Computed values

Crystal & Symmetry & System & Method & Remark & Result & experimental value \\
\hline
a-(Al₂O₃)₀.₅₂₇(BaO)₀.₂₆(HfO₂)₀.₂₁₄ & - & - & r2SCAN+rVV10 & a learned potential made the glass & vibrational entropy at 300 K 2.10 k_B per atom; zero-point energy 80.4 meV/atom & - \\
VNi₆Pt₅ intermetallic & No. 71 & - & r2SCAN & - & energy above hull 57 meV/atom; cohesive energy 5.27 eV/atom; states at Fermi level 1.00 per eV per atom; unenhanced Sommerfeld coefficient 28.4 mJ/(mol K²); density 14.85 g/cm³; formation energy with spin-orbit coupling -0.184 eV/atom & - \\
BaMoFeP₂ (barium molybdenum iron phosphide) & No. 119 & - & PBEsol+DMFT & - & electronic heat capacity coefficient γ 35.245 mJ/(mol K²) & - \\
CrMnGaC (chromium manganese gallium carbide) & No. 186 & - & r2SCAN & - & energy above hull 14 meV/atom; cohesive energy 4.42 eV/atom; states at Fermi level 0.26 per eV per atom; unenhanced Sommerfeld coefficient 2.44 mJ/(mol K²); density 6.78 g/cm³ & - \\
Ba₄As₂Se & No. 227 & - & r2SCAN+rVV10 & - & vibrational entropy (50 K) 70.7 J/(mol K); vibrational entropy (100 K) 158.2 J/(mol K); vibrational entropy (200 K) 268.8 J/(mol K); vibrational entropy (298 K) 336.7 J/(mol K); vibrational entropy (600 K) 457.1 J/(mol K); vibrational entropy (1000 K) 546.0 J/(mol K) & - \\
TiTeSe & No. 156 & - & r2SCAN+rVV10 & - & energy above hull 0.0 meV/atom; cohesive energy 4.45 eV/atom; states at Fermi level 0.34 per eV per atom; unenhanced Sommerfeld coefficient 2.37 mJ/(mol K²); density 5.68 g/cm³; formation energy with spin-orbit coupling -1.075 eV/atom & TiTeSe (CdI2 type, P-3m1): density 5.79 g/cm³ (X-ray diffraction) \\
amorphous W₈₀Si₂₀ alloy & - & - & r2SCAN & a learned potential made the glass & vibrational entropy at 300 K 4.13 k_B per atom; zero-point energy 32.5 meV/atom & - \\
Co₄NiCu intermetallic & No. 174 & - & PBEsol+DMFT & - & electronic heat capacity coefficient γ 137.76 mJ/(mol K²) & - \\
Ti₃RuZn₂ intermetallic & - & thin film exposing the (101) face, ≈9-Å-thick layer, film plane {310} in the underlying cubic frame & PBEsol+DMFT & - & electronic heat capacity coefficient γ 15.690 mJ/(mol K²) & - \\
HfNbAu & P4/nmm & (100) surface, 8.5 Å film & PBEsol+DMFT & - & electronic heat capacity coefficient γ 7.989 mJ/(mol K²) & - \\
CsCl-type TiCo & - & - & r2SCAN & - & energy above hull 0.0 meV/atom; cohesive energy 5.11 eV/atom; states at Fermi level 0.58 per eV per atom; unenhanced Sommerfeld coefficient 2.74 mJ/(mol K²); density 6.65 g/cm³ & - \\
Cs₂SnGe₃O₉ & No. 176 & - & r2SCAN & - & isochoric heat capacity (50 K) 76 J/(mol K); isochoric heat capacity (100 K) 150 J/(mol K); isochoric heat capacity (200 K) 237 J/(mol K); isochoric heat capacity (298 K) 285 J/(mol K); isochoric heat capacity (600 K) 344 J/(mol K); isochoric heat capacity (1000 K) 362 J/(mol K) & - \\
Sc₃ZrO (scandium zirconium oxide) & No. 221 & - & PBEsol & - & lowest optical phonon at the zone centre (negative if imaginary) 159.8 cm⁻¹; mean linear thermal expansion coefficient at 300 K 10.52 10⁻⁶/K; mean Grüneisen parameter at 300 K 1.380; heat capacity at constant pressure at 300 K 120.05 J/(mol K); entropy at 298.15 K 149.00 J/(mol K) & - \\
Ba₆IrAg₂ intermetallic & No. 14 & - & r2SCAN & - & energy above hull 4 meV/atom; cohesive energy 3.02 eV/atom; states at Fermi level 0.68 per eV per atom; unenhanced Sommerfeld coefficient 14.40 mJ/(mol K²); density 5.04 g/cm³; formation energy with spin-orbit coupling -0.217 eV/atom & - \\
Sc₂MgGa₂ intermetallic & No. 127 & - & r2SCAN & - & vibrational entropy (50 K) 11.5 J/(mol K); vibrational entropy (100 K) 48.0 J/(mol K); vibrational entropy (200 K) 113.5 J/(mol K); vibrational entropy (298 K) 159.0 J/(mol K); vibrational entropy (600 K) 243.0 J/(mol K); vibrational entropy (1000 K) 306.0 J/(mol K) & - \\
Mg₄NiO₅ (magnesium nickel oxide) & No. 12 & - & r2SCAN+U & - & vibrational entropy (50 K) 2 J/(mol K); vibrational entropy (100 K) 17 J/(mol K); vibrational entropy (200 K) 78 J/(mol K); vibrational entropy (298 K) 144 J/(mol K); vibrational entropy (600 K) 292 J/(mol K); vibrational entropy (1000 K) 414 J/(mol K) & - \\